- RbBaBr3 (space group Pnma): r2SCAN meta-GGA cell volume 764.0 Å³, number of formula units Z 4
- YLuSi2O7 (space group C2): DFT (PBE) cell volume (Z = 2) 288.0 Å³
- Ba2NF (space group R-3m): r2SCAN meta-GGA cell volume (hexagonal axes) 275.6 Å³, number of atoms in the cell 12
- LaIrSiH (space group P4/nmm): r2SCAN meta-GGA cell volume (8 atoms) 135.2 Å³, volume per atom 16.90 Å³
- CoF2 (space group P42/mnm): PET-OMat-S (machine-learned potential) (remark: not the ground state) cell volume (6 atoms) 72.68 Å³, volume per atom 12.11 Å³
- Cu2FeGeSe4 (space group Pmn21): PET-OMat-S (machine-learned potential) (remark: not the ground state) cell volume 356.0 Å³, number of formula units Z 2
- C15 ZrZn2 (space group Fd-3m): PBE0 cell volume (24 atoms) 404.2 Å³, volume per atom 16.84 Å³
- KAgHfS3 (space group Cmcm): PET-OMat-S (machine-learned potential) cell volume 559.7 Å³, number of atoms in the cell 24